Calculations on calcium lanthanum aluminum nitride (Ca2LaAlN) in Cmmm with DFT-r2SCAN yield a cell volume V of 245.1 Å³ and a number of formula units Z of 2.
With DFT-r2SCAN, we obtain for lanthanum lutetium scandium oxide (La2LuScO6) in R3 a unit cell volume (hexagonal axes) of 447.6 Å³ and a number of formula units Z of 3.
Calculations on SrCaCu2Cl8 in I422 with DFT-PBEsol yield a conventional cell volume of 553.9 Å³ and a number of atoms in the cell of 24.
With DFT-HSE06, we obtain for yttrium gold oxide (YAuO2) in P63/mmc a cell volume V of 131.7 Å³, a number of atoms in the cell of 8 and a volume per atom of 16.46 Å³.